DFT results

LiAlGe (space group F-43m), temperature: 300
functional: Boltzmann equation in the hybrid HSE06
orientationally averaged κph at T = 300 K from the BTE with HSE06 force constants: 17.51 W/(m·K)
κL along the lowest-κ direction at 300 K (HSE06, BTE): 17.51 W/(m·K)
max-to-min anisotropy ratio of the phonon thermal conductivity at 300 K from HSE06 BTE calculations: 1.00
HSE06 average phonon linewidth-to-frequency ratio at 300 K: 0.9 %
off-diagonal share of the lattice thermal conductivity at 300 K in an HSE06 BTE calculation: 0.98 %